Simulation summary

DFT (r2SCAN) predicts that Ru2P on SiGe(001) has an interface energy of 0.60 J/m².

r2SCAN+U+rVV10 gives VTl₂Br₄F₂ in I4/mmm, No. 139 a field gradient Vzz (Br) of 19.5 ×10²¹ V/m², a field gradient's asymmetry (Br) of 0.05, a quadrupole coupling size (Br) of 146 MHz, a highest NQR line (Br) of 73.0 MHz, a field gradient Vzz (F) of 3.02 ×10²¹ V/m² and a field gradient's asymmetry (F) of 0.00.

DFT (r2SCAN) gives InZnPt₂ in P4/mmm, No. 123 a field gradient Vzz (Zn) of -0.88 ×10²¹ V/m², a field gradient's asymmetry (Zn) of 0.00, a quadrupole coupling size (Zn) of 2.60 MHz, a highest NQR line (Zn) of 0.779 MHz, a field gradient Vzz (In) of -5.99 ×10²¹ V/m² and a field gradient's asymmetry (In) of 0.00.

DFT (r2SCAN) gives alpha-EuB₂O₄ an elastic constant (C11) of 185 GPa, an elastic constant (C12) of 69.4 GPa, an elastic constant (C13) of 59.3 GPa, an elastic constant (C22) of 264 GPa, an elastic constant (C23) of 30.3 GPa and an elastic constant (C33) of 66.3 GPa.

DFT (r2SCAN) gives a neutral oxygen vacancy (4-fold site) in antarcticite (CaH₁₂O₆Cl₂) (42-atom cell, from the pure elements) a defect formation energy of 3.52 eV.

DFT (r2SCAN) gives YSc2CBi in P4/mmm a resistivity times mean free path along worst axis of 13.9 ×10⁻¹⁶ Ω m².

HSE06+SOC gives mobile electrons in Bi₇O₅F₁₁ in C2, No. 5 a Seebeck coefficient at 600 K (doping 1e+18 per cm³) of -693 μV/K, a Seebeck coefficient at 600 K (doping 1e+19 per cm³) of -495 μV/K, a Seebeck coefficient at 600 K (doping 1e+20 per cm³) of -299 μV/K and a Seebeck coefficient at 600 K (doping 1e+21 per cm³) of -119 μV/K.

r2SCAN+rVV10 predicts that GePO₃F in P2₁/c, No. 14 has a vibrational free energy (50 K) of 83 meV/atom, a vibrational free energy (100 K) of 81 meV/atom, a vibrational free energy (200 K) of 70 meV/atom, a vibrational free energy (298 K) of 53 meV/atom, a vibrational free energy (600 K) of -34 meV/atom and a vibrational free energy (1000 K) of -201 meV/atom.